DFT results

hexagonal BaCuSi in P-6m2 by PET-OMat-S (machine-learned potential) -> volume of the conventional unit cell 76.21 Å³, number of formula units Z 1
Mg3Ga2Te4O18 in P321 by DFT-r2SCAN -> volume of the conventional unit cell 294.0 Å³, number of atoms in the cell 27
rutile-type ZrO2 by DFT-PBEsol -> volume of the conventional unit cell 76.40 Å³, number of formula units Z 2
trigonal ZrSb2O6F2 in P-3m1 by vdW-DF-cx -> volume of the conventional unit cell (11 atoms) 164.8 Å³
orthorhombic HfZr2N2 in Immm by DFT-HSE06 -> volume of the conventional unit cell 143.0 Å³, number of atoms in the cell 10
cubic Sc2TiAlO6 in Fm-3m by SevenNet-0 (machine-learned potential) -> volume of the conventional unit cell 421.2 Å³, number of formula units Z 4
orthorhombic MgRhPt in Imma by DFT-r2SCAN -> volume of the conventional unit cell (12 atoms) 197.5 Å³, volume per atom 16.46 Å³
cubic V3W in Fm-3m by DFT-r2SCAN -> volume of the conventional unit cell 222.8 Å³, number of atoms in the cell 16, volume per atom 13.93 Å³